Calculated properties

Ba4OF6 in P63mc was studied in r²SCAN, where its bulk modulus K equals 45 GPa.

a ScNi2 (111)/PrOCl (001) stack was studied in r2SCAN+rVV10, where its minimum distance across the interface d_min equals 2.53 Å and its interfacial dipole equals 0.109 eV.

Within HSE06+D3, TeAsCl in P63mc (-2.4% uniaxial strain along [1-100]) is found to have a volume of 26 Å^3/atom.

Within WC, Ca4AsS2Cl in I4/mmm (remark: without LO-TO splitting) is found to have an ω_max(Γ) of 233 cm⁻¹.

Within r²SCAN, Ni4Pt5Co4 in I4/m is found to have a volume of 13 Å^3/atom.

Within HSE06 + spin-orbit coupling, electrons as charge carriers in BiCoZr in F-43m is found to have a Seebeck coefficient S at T = 900 K and doping concentration 1e+18 cm⁻³ of -726 uV/K, a Seebeck coefficient S at T = 900 K and doping concentration 1e+19 cm⁻³ of -568 uV/K, a Seebeck coefficient S at T = 900 K and doping concentration 1e+20 cm⁻³ of -371 uV/K and a Seebeck coefficient S at T = 900 K and doping concentration 1e+21 cm⁻³ of -180 uV/K.

Within r²SCAN, Ag2IrSc3 in Cmmm is found to have a spectral width of the indefinite-permittivity range of 0.00 eV and an average interband contribution to Im(ε) in the 800–2500 nm range of 26.

Within r²SCAN, AlPdZr in P-62m is found to have a Zr 4d PDOS per atom integrated over occupied states of 2.9, a Zr 4d-band center vs. E_F (occupied states) of -2.42 eV, a Pd 4d PDOS per atom integrated over occupied states of 9.2, a Pd 4d-band center vs. E_F (occupied states) of -4.23 eV, an Al 3p PDOS per atom integrated over occupied states of 2.4 and an Al 3p-band center vs. E_F (occupied states) of -2.86 eV.

Within HSEsol, Al3AgAs2Te2 in P-4m2 is found to have a magnetic moment of 0.0 μB/atom.

The Cu–Ca complex (Cu_i–Ca_Hf) in monoclinic hafnia was studied in PBE0 (remark: the host may rearrange around Ca_Hf(0)), where its association energy (positive = bound) for Ca_Hf⁰ + Cu_i²⁺ ⇌ (Ca_Hf–Cu_i)²⁺ equals 0.34 eV.

Holes in CaSeO4·2H2O in C2/c was studied in HSE06 + spin-orbit coupling (remark: The holes are so heavy that they may hop rather than move in bands, which the calculation assumes), where its Seebeck coefficient S at T = 300 K and doping concentration 1e+18 cm⁻³ equals 812 uV/K, its Seebeck coefficient S at T = 300 K and doping concentration 1e+19 cm⁻³ equals 614 uV/K, its Seebeck coefficient S at T = 300 K and doping concentration 1e+20 cm⁻³ equals 416 uV/K and its Seebeck coefficient S at T = 300 K and doping concentration 1e+21 cm⁻³ equals 219 uV/K.

Within r²SCAN, In3CuPt2Y3 in P-62m is found to have a resistivity–mean free path product along the worst axis of 24.5 ×10⁻¹⁶ Ω m².

Co2Ir in Cmcm was studied in r²SCAN, where its elastic constant C44 equals 68.4 GPa, its elastic constant C55 equals 117 GPa and its elastic constant C66 equals 100 GPa.

Within r2SCAN + spin-orbit coupling, Ti2TlBr6 in C2/m is found to have a m_L(Ti) with the spin axis along [−0.71 0 1] of -0.020 μ_B and an orbital moment μ_L of Ti for b-axis magnetisation of -0.020 μ_B.

ordered Sc2Se2.5S0.5 in C2/m was studied in r2SCAN + spin-orbit coupling (remark: The undoped crystal's own electrons and holes change the coefficient by 10 μV/K or more up to 10²⁰ per cm³ at 300 K, up to 10²⁰ at 600 K and up to 10²¹ at 900 K, and the second set's often at heavier doping and lower temperature too. Those values, of which some even have their sign reversed, hang on the overlap, and on giving electrons and holes the same relaxation time. r2SCAN can close a real gap. HSE06 gives these bands a gap of 0.40 eV), where its σ/τ (undoped, 300 K) equals 4.3 ×10¹⁸ per Ω m s, its σ/τ (undoped, 600 K) equals 7.3 ×10¹⁸ per Ω m s and its σ/τ (undoped, 900 K) equals 11 ×10¹⁸ per Ω m s.

SnAg2BaSe3S in P1 was studied in r2SCAN + spin-orbit coupling (remark: The undoped crystal's own electrons and holes change the coefficient by 10 μV/K or more up to 10¹⁸ per cm³ at 600 K and up to 10¹⁹ at 900 K, and the second set's often at heavier doping and lower temperature too. Those values hang on the gap, and on giving electrons and holes the same relaxation time. r2SCAN usually makes a gap too narrow. HSE06 gives these bands a gap of 0.98 eV), where its intrinsic σ/τ along the most conductive axis at 300 K equals 5.7e-05 ×10¹⁸ per Ω m s, its intrinsic σ/τ along the most conductive axis at 600 K equals 0.023 ×10¹⁸ per Ω m s, its intrinsic σ/τ along the most conductive axis at 900 K equals 0.21 ×10¹⁸ per Ω m s, its undoped σ/τ along the second-best conducting axis at 300 K equals 4.8e-05 ×10¹⁸ per Ω m s, its undoped σ/τ along the second-best conducting axis at 600 K equals 0.019 ×10¹⁸ per Ω m s and its undoped σ/τ along the second-best conducting axis at 900 K equals 0.18 ×10¹⁸ per Ω m s.